r2SCAN with HSE06 band edges run on Ge(TeO3)2 in P21/c, Pm on Te's site, in the growth that favours it most (remark: further charges may be stable) finished: E_f(q = +2, EF = E_VBM) = 0.80 eV, E_f(q = +1, EF = E_VBM) = 2.09 eV, E_f(q = 0, EF = E_VBM) = 3.82 eV, E_f(q = -1, EF = E_VBM) = 5.36 eV
r2SCAN with HSE06 band edges run on Y2(CN2)3 in R-3c, Hf on Y's site, in equilibrium with the phases into which the crystal would decompose finished: E_f(q = +1, EF = E_VBM) = -1.39 eV, E_f(q = 0, EF = E_VBM) = 2.94 eV, E_f(q = -1, EF = E_VBM) = 6.85 eV, E_f(q = -2, EF = E_VBM) = 12.22 eV, E_f(q = -3, EF = E_VBM) = 16.98 eV
r2SCAN with HSE06 band edges run on B2CS in I-42d, B interstitial, in the growth that favours it most (remark: further charges may be stable) finished: E_f(q = -1, EF = E_VBM) = 8.35 eV
r2SCAN with HSE06 band edges run on MgHgZn2S4 in I-42m, vacancy on the Hg sublattice, in the growth that favours it most (remark: further charges may be stable) finished: E_f(q = +4, EF = E_VBM) = 1.55 eV, E_f(q = +2, EF = E_VBM) = 1.28 eV, E_f(q = 0, EF = E_VBM) = 2.50 eV, E_f(q = -1, EF = E_VBM) = 3.23 eV, E_f(q = -2, EF = E_VBM) = 4.56 eV
r2SCAN with HSE06 band edges run on Li4InAsO6 in C2, As-on-In antisite defect, in the growth that favours it most (remark: further charges may be stable) finished: E_f(q = +2, EF = E_VBM) = -3.52 eV, E_f(q = 0, EF = E_VBM) = 2.58 eV
r2SCAN with HSE06 band edges run on BaMg(CO3)2 in R-3c, F on O's site, in the growth that favours it most finished: E_f(q = +1, EF = E_VBM) = -0.98 eV, E_f(q = 0, EF = E_VBM) = 2.28 eV, E_f(q = -1, EF = E_VBM) = 5.74 eV
r2SCAN with HSE06 band edges run on scheelite-type BaMoO4 in I4_1/a, vacancy on the O sublattice, in the growth that favours it most (remark: further charges may be stable) finished: E_f(q = +2, EF = E_VBM) = -5.25 eV, E_f(q = +1, EF = E_VBM) = -1.64 eV, E_f(q = 0, EF = E_VBM) = 1.90 eV, E_f(q = -1, EF = E_VBM) = 7.24 eV
r2SCAN with HSE06 band edges run on Y2Mo3O12 in Pba2, N on O's site, site 4c at 0.01 0.37 0.43, in the growth that favours it most finished: E_f(q = +1, EF = E_VBM) = 2.57 eV, E_f(q = 0, EF = E_VBM) = 3.51 eV, E_f(q = -1, EF = E_VBM) = 5.85 eV
r2SCAN with HSE06 band edges run on BaCuSF in P4/nmm, S-on-F antisite defect, in the growth that favours it most (remark: further charges may be stable) finished: E_f(q = 0, EF = E_VBM) = 3.28 eV, E_f(q = -1, EF = E_VBM) = 3.44 eV
r2SCAN+rVV10 with HSE06 band edges run on K4GeSe4 in P-43n, vacancy on the K sublattice, site 8e at 0.15 0.15 0.15, in the growth that favours it most (remark: further charges may be stable) finished: E_f(q = 0, EF = E_VBM) = 0.93 eV, E_f(q = -1, EF = E_VBM) = 2.11 eV
r2SCAN with HSE06 band edges run on Bi2O2(SeO4) in Ccce, Dy on Bi's site, in equilibrium with the phases into which the crystal would decompose (remark: further charges may be stable) finished: E_f(q = 0, EF = E_VBM) = 0.20 eV
r2SCAN with HSE06 band edges run on wurtzite SiC, substitutional Co impurity at the Si site, in the growth that favours it most finished: E_f(q = +1, EF = E_VBM) = 2.70 eV, E_f(q = 0, EF = E_VBM) = 3.94 eV, E_f(q = -1, EF = E_VBM) = 5.59 eV, E_f(q = -2, EF = E_VBM) = 7.69 eV
r2SCAN+rVV10 with HSE06 band edges run on Janus SnSeS in P3m1, Se on Sn's site, in the growth that favours it most (remark: further charges may be stable) finished: E_f(q = 0, EF = E_VBM) = 0.75 eV
r2SCAN+rVV10 with HSE06 band edges run on La3ZnGaSe7 in P6_3, vacancy on the Ga sublattice, in the growth that favours it most (remark: further charges may be stable) finished: E_f(q = +1, EF = E_VBM) = 2.33 eV, E_f(q = -1, EF = E_VBM) = 3.66 eV, E_f(q = -2, EF = E_VBM) = 4.59 eV, E_f(q = -3, EF = E_VBM) = 5.72 eV
r2SCAN+rVV10 with HSE06 band edges run on SrAuScTe3 in P2_1/m, vacancy on the Sc sublattice, in the growth that favours it most finished: E_f(q = +1, EF = E_VBM) = 2.44 eV, E_f(q = 0, EF = E_VBM) = 2.12 eV, E_f(q = -1, EF = E_VBM) = 2.13 eV, E_f(q = -2, EF = E_VBM) = 2.17 eV, E_f(q = -3, EF = E_VBM) = 2.27 eV
r2SCAN with HSE06 band edges run on BaP8 in P-1, S on P's site, site 2i at 0.1 0.38 0.67, in the growth that favours it most finished: E_f(q = +1, EF = E_VBM) = 0.73 eV, E_f(q = 0, EF = E_VBM) = 1.58 eV, E_f(q = -1, EF = E_VBM) = 2.48 eV
r2SCAN+rVV10 with HSE06 band edges run on CdAlSbS in R3m, substitutional Si impurity at the Al site, in the growth that favours it most finished: E_f(q = +1, EF = E_VBM) = 0.19 eV, E_f(q = 0, EF = E_VBM) = 1.22 eV
r2SCAN+rVV10 with HSE06 band edges run on MgCdTe2 in P3m1, Cd interstitial, in the growth that favours it most (remark: further charges may be stable) finished: E_f(q = +2, EF = E_VBM) = -0.63 eV, E_f(q = +1, EF = E_VBM) = 0.30 eV, E_f(q = 0, EF = E_VBM) = 1.58 eV
r2SCAN with HSE06 band edges run on Ga8SbAs7 in F-43m, Sb-on-As antisite defect, site 4b at 0.5 0.5 0.5, in the growth that favours it most finished: E_f(q = 0, EF = E_VBM) = 0.13 eV
r2SCAN with HSE06 band edges run on ScWN3 in P2_1/m, W interstitial, in equilibrium with the phases into which the crystal would decompose (remark: further charges may be stable) finished: E_f(q = +5, EF = E_VBM) = -4.41 eV, E_f(q = +4, EF = E_VBM) = -3.93 eV, E_f(q = +3, EF = E_VBM) = -2.46 eV, E_f(q = +1, EF = E_VBM) = 1.63 eV
r2SCAN with HSE06 band edges run on Ca3SeS2 in P-3m1, substitutional Li impurity at the Ca site, site 2d at 1/3 2/3 0.33, in the growth that favours it most (remark: further charges may be stable) finished: E_f(q = +1, EF = E_VBM) = 1.97 eV, E_f(q = 0, EF = E_VBM) = 1.04 eV, E_f(q = -1, EF = E_VBM) = 1.67 eV
r2SCAN with HSE06 band edges run on La3AgSiS7 in P63, Zr on La's site, in the growth that favours it most (remark: further charges may be stable) finished: E_f(q = +1, EF = E_VBM) = -0.33 eV, E_f(q = 0, EF = E_VBM) = 1.78 eV, E_f(q = -1, EF = E_VBM) = 4.88 eV
r2SCAN with HSE06 band edges run on ε-In2S3, vacancy on the In sublattice, in the growth that favours it most finished: E_f(q = +3, EF = E_VBM) = -0.52 eV, E_f(q = +2, EF = E_VBM) = 0.14 eV, E_f(q = +1, EF = E_VBM) = 0.88 eV, E_f(q = -1, EF = E_VBM) = 3.44 eV, E_f(q = -2, EF = E_VBM) = 5.54 eV, E_f(q = -3, EF = E_VBM) = 6.06 eV
r2SCAN with HSE06 band edges run on Al2Si2O7 in C2/m, vacancy on the O sublattice, site 2c at 0 0 0.5, in the growth that favours it most (remark: further charges may be stable; The perfect crystal gains by a distortion that a defect or a carrier set off in another calculation, so it is probably unstable at 0 K, and these numbers are for the undistorted form; Its formation energy is below zero at every Fermi level, so either the crystal takes up this defect in bulk, or a competing phase that would limit it isn't listed) finished: E_f(q = +2, EF = E_VBM) = -8.07 eV, E_f(q = +1, EF = E_VBM) = -3.23 eV, E_f(q = 0, EF = E_VBM) = -0.28 eV
r2SCAN with HSE06 band edges run on Ca6HfO8 in Fm-3m, substitutional Cl impurity at the O site, site 24e at 0.22 0 0, in the growth that favours it most (remark: further charges may be stable) finished: E_f(q = +1, EF = E_VBM) = -3.08 eV
r2SCAN with HSE06 band edges run on In2O3 in Pbcn, substitutional Zn impurity at the In site, in the growth that favours it most finished: E_f(q = +2, EF = E_VBM) = 0.46 eV, E_f(q = +1, EF = E_VBM) = 1.10 eV, E_f(q = 0, EF = E_VBM) = 2.05 eV, E_f(q = -1, EF = E_VBM) = 3.20 eV
r2SCAN with HSE06 band edges run on LaZnSbO in P4/nmm, Sb on O's site, in the growth that favours it most finished: E_f(q = +1, EF = E_VBM) = 4.48 eV, E_f(q = 0, EF = E_VBM) = 5.00 eV, E_f(q = -1, EF = E_VBM) = 5.14 eV
r2SCAN with HSE06 band edges run on pre-perovskite PbTiO3, substitutional Cl impurity at the O site, site 8h at 0.26 0.55 0, in the growth that favours it most finished: E_f(q = +1, EF = E_VBM) = -0.94 eV, E_f(q = 0, EF = E_VBM) = 1.86 eV, E_f(q = -1, EF = E_VBM) = 5.18 eV
r2SCAN+rVV10 with HSE06 band edges run on Ag3TaS4 in P-43m, Ag on Ta's site, in the growth that favours it most (remark: further charges may be stable) finished: E_f(q = +1, EF = E_VBM) = 3.02 eV, E_f(q = 0, EF = E_VBM) = 3.21 eV, E_f(q = -1, EF = E_VBM) = 4.04 eV, E_f(q = -2, EF = E_VBM) = 5.99 eV, E_f(q = -3, EF = E_VBM) = 8.31 eV, E_f(q = -4, EF = E_VBM) = 11.75 eV
r2SCAN with HSE06 band edges run on YAl7N8 in Cm, Al vacancy, site 4b at 0.35 0.25 0.18, in the growth that favours it most (remark: further charges may be stable) finished: E_f(q = +1, EF = E_VBM) = 4.51 eV, E_f(q = 0, EF = E_VBM) = 5.97 eV, E_f(q = -1, EF = E_VBM) = 7.51 eV, E_f(q = -2, EF = E_VBM) = 9.79 eV, E_f(q = -3, EF = E_VBM) = 12.23 eV
r2SCAN with HSE06 band edges run on ullmannite-type BiIrSe, substitutional P impurity at the Se site, in the growth that favours it most finished: E_f(q = 0, EF = E_VBM) = 1.41 eV, E_f(q = -1, EF = E_VBM) = 1.41 eV
r2SCAN with HSE06 band edges run on CaZrSi2O7 in C2, Li on Ca's site, in the growth that favours it most (remark: further charges may be stable) finished: E_f(q = 0, EF = E_VBM) = 1.88 eV, E_f(q = -1, EF = E_VBM) = 3.37 eV